{"formula": "Co3 O8 U2", "sg": "Pnnm", "xc": "r2SCAN+U", "calculated density [g/cm3]": 7.99}
{"formula": "Cr1 Ir7 N16", "sg": "P1", "xc": "r2SCAN meta-GGA", "calculated density [g/cm3]": 12.33, "energy of cohesion [eV atom⁻¹]": 5.17, "electronic DOS g(EF) [per eV per atom]": 0.128}
{"formula": "amorphous Hf85La15 oxide", "xc": "r2SCAN+rVV10", "remark": "a learned potential made the glass", "mass density (ρ) [g/cm3]": 8.938, "Young modulus [GPa]": 142, "average cation coordination number": 6.50, "average bond distance [Å]": 2.173, "formation energy per atom (E_form) [eV atom⁻¹]": -3.75}
{"formula": "Cd3 Hg1 Te4", "sg": "Pm-3m", "xc": "r2SCAN meta-GGA", "calculated density [g/cm3]": 7.721, "average nearest-neighbor distance [Å]": 3.043, "a-axis lattice constant [Å]": 6.086, "mean distance d_avg of the 6 nearest atoms from the Hg site [Å]": 3.043}
{"formula": "melt-quenched amorphous Sb–Se–S (22 at.% Sb, 24.2 at.% Se and 53.8 at.% S)", "xc": "a learned potential", "remark": "the network and its density may be an artifact of the potential", "mass density (ρ) [g/cm3]": 3.771, "atomic density [atoms/nm³]": 35.973}
{"formula": "Ca1 Fe1 Li1 N2", "sg": "P2₁/c", "xc": "r2SCAN meta-GGA", "calculated density [g/cm3]": 3.79, "energy of cohesion [eV atom⁻¹]": 4.33}
{"formula": "rutile NbO₂", "sg": "P4₂/mnm", "xc": "GGA-PBEsol", "calculated density [g/cm3]": 5.941, "average nearest-neighbor distance [Å]": 2.011, "a-axis lattice constant [Å]": 4.920, "cell parameter along the c axis [Å]": 2.884, "mean distance d_avg of the 6 nearest atoms from the Nb site [Å]": 2.042, "lab value": "density = 5.9 g/cm³ (rutile type), a = 4.84 Å (rutile)"}
{"formula": "C₁₀H₂F₃", "sg": "Amm2", "xc": "r2SCAN meta-GGA", "calculated density [g/cm3]": 2.09, "energy above the convex hull of competing phases [meV per atom]": 101, "energy of cohesion [eV atom⁻¹]": 6.07, "electronic DOS g(EF) [per eV per atom]": 0.10}
{"formula": "YB", "sg": "Cmcm", "xc": "r2SCAN meta-GGA", "calculated density [g/cm3]": 4.48, "energy of cohesion [eV atom⁻¹]": 5.61, "electronic DOS g(EF) [per eV per atom]": 0.604}
{"formula": "Ge1 Mo1 O4", "sg": "P2/c", "xc": "r2SCAN meta-GGA", "calculated density [g/cm3]": 6.42, "energy of cohesion [eV atom⁻¹]": 5.38}
{"formula": "MgSb2O6", "sg": "P42/mnm", "xc": "r2SCAN+U+rVV10", "calculated density [g/cm3]": 6.03, "energy above the convex hull of competing phases [meV per atom]": -138, "lab value": "density = 5.99 g/cm³ (byströmite, calculated from X-ray cell)"}
{"formula": "Ti6Ga2C", "sg": "P4/mmm", "xc": "r2SCAN meta-GGA", "calculated density [g/cm3]": 5.34, "energy above the convex hull of competing phases [meV per atom]": 36, "energy of cohesion [eV atom⁻¹]": 5.14, "electronic DOS g(EF) [per eV per atom]": 0.70}
{"formula": "As1 K2 S3", "sg": "C2/m", "xc": "r2SCAN meta-GGA", "calculated density [g/cm3]": 2.24, "energy above the convex hull of competing phases [meV per atom]": 24, "energy of cohesion [eV atom⁻¹]": 3.17}
{"formula": "C₄H₈AgBF₄S₂", "sg": "P-1", "xc": "r2SCAN+rVV10", "calculated density [g/cm3]": 2.43}
{"formula": "Cu1 Mg2 Se6", "sg": "Pnnm", "xc": "r2SCAN+rVV10", "calculated density [g/cm3]": 4.98, "energy above the convex hull of competing phases [meV per atom]": 76, "energy of cohesion [eV atom⁻¹]": 3.31, "electronic DOS g(EF) [per eV per atom]": 0.46}
{"formula": "Cu3NbTe4", "sg": "I-42m", "xc": "r2SCAN meta-GGA", "calculated density [g/cm3]": 6.11, "energy above the convex hull of competing phases [meV per atom]": 214, "energy of cohesion [eV atom⁻¹]": 3.54}